First-principles data

intermetallic Ti3V13 (space group Amm2) | DFT-r2SCAN | magnetisation: 0.14 T | spin polarisation at Fermi level: 3 %
intermetallic CrPt12Sn3 (space group P4/mmm) | DFT-r2SCAN | formation energy: -0.4 eV per atom
silver sulfide Ag2S3 (space group Fdd2), n-type conduction | HSE06 + spin-orbit coupling | Seebeck coefficient at 600 K (doping 1e+18 per cm³): -646 μV/K | Seebeck coefficient at 600 K (doping 1e+19 per cm³): -448 μV/K | Seebeck coefficient at 600 K (doping 1e+20 per cm³): -260 μV/K | Seebeck coefficient at 600 K (doping 1e+21 per cm³): -110 μV/K
sodium barium copper fluoride Na4BaCu3F12 (space group Im-3) | DFT-r2SCAN | calculated least direct gap: 2.61 eV
copper zinc fluoride CuZnF5 (space group C2/c) | DFT-r2SCAN | elastic constant (C46): 6.5 GPa
manganese cobalt boride Mn2CoB2 (space group Cmmm) | r2SCAN + spin-orbit coupling | orbital moments (spins along a, Co): 0.056 μB | orbital moments (spins along c, Co): 0.052 μB
LaBi3Ni4O12 (space group P1) | Boltzmann equation in r2SCAN+U | share of the lattice thermal conductivity that is tunnelling between modes at 300 K by the Boltzmann equation in r2SCAN+U: 20.49 % | mean width of the phonons, as a share of their frequency, at 300 K by the Boltzmann equation in r2SCAN+U: 2.86 %
ordered K2LiAl0.5Ga0.5P2 (space group I222), at 8 GPa | DFT-HSE06 | lattice constant a: 5.815 Å | lattice constant b: 5.797 Å | lattice constant c: 13.88 Å | density: 2.775 g/cm³ | mean distance to the nearest neighbour: 2.636 Å | shortest distance from Ga to its first shell of neighbours: 2.376 Å